{"formula": "strontium nickel arsenide (SrNiAs2)", "sg": "Cmcm", "xc": "r²SCAN+rVV10", "unit cell volume [Å³]": 315.4, "number of formula units Z": 4}
{"formula": "GaAl7Sb4As4", "sg": "Pmm2", "xc": "HSE", "unit cell volume (16 atoms) [Å³]": 415.3}
{"formula": "vanadium tantalum boride (VTaB2)", "sg": "P-6m2", "xc": "GGA-PBEsol", "unit cell volume (Z = 1) [Å³]": 52.38}
{"formula": "intermetallic Rh4Pt", "sg": "Immm", "xc": "r²SCAN", "unit cell volume [Å³]": 140.3, "number of atoms in the cell": 10}
{"formula": "Rb2PdBr2ClI", "sg": "Amm2", "xc": "LAK", "unit cell volume (14 atoms) [Å³]": 530.0, "volume per atom [Å³]": 37.86}
{"formula": "lanthanum scandium oxide (La3ScO6)", "sg": "R-3", "xc": "HSE", "unit cell volume (hexagonal axes, Z = 6) [Å³]": 984.6}
{"formula": "Cd2SeTe", "sg": "R-3m", "xc": "GGA-PBEsol", "unit cell volume (hexagonal axes) [Å³]": 296.8, "number of atoms in the cell": 12}
{"formula": "molybdenum iron aluminum nitride (MoFe2AlN)", "sg": "P4/mmm", "xc": "r²SCAN", "unit cell volume [Å³]": 59.20, "number of formula units Z": 1}
{"formula": "intermetallic Ag4CuIn", "sg": "P3m1", "xc": "r²SCAN", "unit cell volume [Å³]": 104.2, "number of atoms in the cell": 6}
{"formula": "Y(OH)F2·H2O", "sg": "Pnma", "xc": "r²SCAN+rVV10", "unit cell volume (Z = 4) [Å³]": 285.8}
{"formula": "Cu2HgGeS2Te2", "sg": "Fmm2", "xc": "HISS", "unit cell volume [Å³]": 771.0, "number of atoms in the cell": 32, "volume per atom [Å³]": 24.09}
{"formula": "lutetium rhodium fluoride (LuRhF6)", "sg": "R-3", "xc": "r²SCAN", "remark": "doubtful: two programs disagree under PBEsol", "unit cell volume (hexagonal axes) [Å³]": 342.1, "number of formula units Z": 3, "volume per atom [Å³]": 14.25}
{"formula": "intermetallic MnCoAl2", "sg": "P4/mmm", "xc": "DFT-LDA", "unit cell volume [Å³]": 45.94, "number of atoms in the cell": 4}
{"formula": "rubidium potassium zinc oxide (RbKZnO2)", "sg": "I4mm", "xc": "PET-MAD-S 1.6 (machine-learned potential)", "unit cell volume [Å³]": 213.9, "number of formula units Z": 2}
{"formula": "intermetallic ZrPdAg", "sg": "P4/nmm", "xc": "MACE-MPA-0 (machine-learned potential)", "unit cell volume (Z = 2) [Å³]": 110.4}
{"formula": "RbSi2O4(OH)", "sg": "C2/m", "xc": "r²SCAN", "unit cell volume (72 atoms) [Å³]": 1060}
{"formula": "SnSi2", "sg": "Cm", "xc": "PET-OMat-S (machine-learned potential)", "unit cell volume (Z = 8) [Å³]": 602.0}
{"formula": "CaAl2O4", "sg": "R3m", "xc": "r²SCAN", "unit cell volume (hexagonal axes) [Å³]": 1198, "number of formula units Z": 9}
{"formula": "FeC6Sn2N6", "sg": "P-3", "xc": "rVV10", "unit cell volume [Å³]": 236.8, "number of formula units Z": 1}
{"formula": "magnesium zinc telluride (MgZnTe2)", "sg": "R3m", "xc": "r²SCAN", "unit cell volume (hexagonal axes) [Å³]": 373.1, "number of formula units Z": 3, "volume per atom [Å³]": 31.09}
{"formula": "Ge3C", "sg": "P3m1", "xc": "GGA-PBEsol", "unit cell volume [Å³]": 68.84, "number of atoms in the cell": 4}
{"formula": "Pt4S2SeTe5", "sg": "P3m1", "xc": "rev-vdW-DF2", "unit cell volume [Å³]": 278.0, "number of formula units Z": 1}
{"formula": "Co2Ni5Pt", "sg": "Pbam", "xc": "r²SCAN", "unit cell volume (16 atoms) [Å³]": 181.1, "volume per atom [Å³]": 11.32}
{"formula": "intermetallic TaOsIr", "sg": "Pnma", "xc": "r²SCAN", "unit cell volume (12 atoms) [Å³]": 186.1}
{"formula": "intermetallic Zr2Rh4FeNi", "sg": "Cmmm", "xc": "r²SCAN", "unit cell volume (Z = 2) [Å³]": 239.0}
{"formula": "rubidium cerium chloride (RbCe2Cl6)", "sg": "C2/c", "xc": "r²SCAN+U", "unit cell volume [Å³]": 1247, "number of formula units Z": 4}
{"formula": "copper cadmium aluminum telluride (Cu2CdAlTe4)", "sg": "Fmm2", "xc": "PET-OMat-S (machine-learned potential)", "unit cell volume (32 atoms) [Å³]": 931.8, "volume per atom [Å³]": 29.12}
{"formula": "intermetallic Fe3CoPtNi7", "sg": "Pmmm", "xc": "EAM (force field)", "unit cell volume [Å³]": 135.2, "number of formula units Z": 1}
{"formula": "In4Al3N4Sb3", "sg": "R3m", "xc": "GGA-PBEsol", "unit cell volume (hexagonal axes, 42 atoms) [Å³]": 825.0}
{"formula": "lithium vanadium iodide (LiVI3)", "sg": "R-3", "xc": "r²SCAN+rVV10", "unit cell volume (hexagonal axes, 30 atoms) [Å³]": 894.3}
{"formula": "Ru6Ir", "sg": "P-3m1", "xc": "GFN1-xTB (tight binding)", "unit cell volume (14 atoms) [Å³]": 199.2}
{"formula": "In2Al2PAs3", "sg": "P-4m2", "xc": "r²SCAN", "unit cell volume (8 atoms) [Å³]": 199.0, "volume per atom [Å³]": 24.87}